[r2SCAN meta-GGA] Pd8Si (I4/mmm): average Bader volume per Pd atom = 14.9 Å3, average Bader volume per Si atom = 12.0 Å3
[r2SCAN+rVV10] BaSr₂Te₃ (P3̄m1): average Bader volume per Ba atom = 29.1 Å3, average Bader volume per Sr atom = 20.9 Å3, average Bader volume per Te atom = 54.4 Å3
[r2SCAN+rVV10] Hg₂ReF₆ (P3̄1m): average Bader volume per Hg atom = 27.6 Å3, average Bader volume per Re atom = 9.7 Å3, average Bader volume per F atom = 13.7 Å3
[r2SCAN+U] La₃NpO₇ (P1̄): average Bader volume per La atom = 18.9 Å3, average Bader volume per Np atom = 15.8 Å3, average Bader volume per O atom = 15.2 Å3
[r2SCAN+rVV10] Ag₂HgAuI₆ (P1): average Bader volume per Ag atom = 23.1 Å3, average Bader volume per Hg atom = 26.1 Å3, average Bader volume per Au atom = 23.6 Å3, average Bader volume per I atom = 42.1 Å3
[r2SCAN meta-GGA] Na2Ag2CdCl6 (C2/m): average Bader volume per Na atom = 9.1 Å3, average Bader volume per Ag atom = 19.8 Å3, average Bader volume per Cd atom = 16.0 Å3, average Bader volume per Cl atom = 29.9 Å3
[r2SCAN meta-GGA] Sn4O(PO4)2 (P21/c): average Bader volume per Sn atom = 23.7 Å3, average Bader volume per P atom = 2.8 Å3, average Bader volume per O atom = 15.3 Å3
[r2SCAN meta-GGA] Pt₅AgGe (P4/mmm): average Bader volume per Pt atom = 17.7 Å3, average Bader volume per Ag atom = 13.6 Å3, average Bader volume per Ge atom = 10.9 Å3